{"compound": "Rb2HgTe2", "space_group": "C2/m", "method": "r2SCAN, of the electrons alone, at long wavelengths", "birefringence": 0.557, "refractive index": 2.044}
{"compound": "SrMgHF3", "space_group": "Cmc21", "method": "HSE06, of the electrons alone, at long wavelengths", "birefringence": 0.034, "refractive index": 1.510}